{"compound": "Rb2Sc2UTe6", "space_group": "C2/m", "method": "r2SCAN+rVV10", "electron effective mass m_e* along the a direction [m_e]": 3.7, "electron effective mass along [010] [m_e]": 6.1}
{"compound": "β-Al0.75Ga1.25O3/β-Al0.5In0.5GaO3 on β-Ga2O3(001)", "method": "a dielectric-dependent hybrid with spin–orbit coupling", "remark": "this method failed a lab check: barrier for holes", "valence-band offset (β-Al0.75Ga1.25O3 minus β-Al0.5In0.5GaO3) [eV]": -0.238}
{"compound": "LaCuOSe", "space_group": "P4/nmm", "method": "DD-r2SCANH with spin-orbit coupling", "DD-r2SCANH minimum direct gap minus fundamental gap [eV]": 0.00}
{"compound": "MgZrTe3", "space_group": "P63/mmc", "method": "r2SCAN+rVV10", "formation enthalpy [eV atom⁻¹]": -0.79}
{"compound": "AmHf(BO3)2", "space_group": "R-3c", "method": "r2SCAN", "m_e* in the ab plane [m_e]": 0.61, "conduction-band effective mass along c [m_e]": 0.51}
{"compound": "Na3TbBi2Se6", "space_group": "C2/m", "method": "r2SCAN+rVV10", "remark": "4f levels left out", "ΔE_hull [meV per atom]": 2, "ρ [g/cm^3]": 5.95, "DFT+SOC formation energy [eV atom⁻¹]": -1.189}
{"compound": "amorphous Si27As20Te53", "method": "r2SCAN+rVV10", "remark": "a learned potential made the glass; its conductivities tend to be high", "Cahill-Pohl lower limit to the thermal conductivity at 300 K [W m-1 K-1]": 0.26, "Cahill-Pohl lower limit to the thermal conductivity at high T [W m-1 K-1]": 0.26, "compressional wave velocity [km/s]": 2.32, "transverse speed of sound [km/s]": 1.28}
{"compound": "Y3Mg11", "space_group": "Immm", "method": "r2SCAN", "ρλ figure of merit along the worst transport axis [×10⁻¹⁶ Ω m²]": 19.5}